HSE06 run on Sr3BN3 (space group P4/mmm), native nitrogen interstitial finished: E(+/0) - E_VBM = 0.64 eV, E_CBM - E(+/0) = 0.69 eV, E(0/−) - E_VBM = 0.85 eV, E_CBM - E(0/−) = 0.48 eV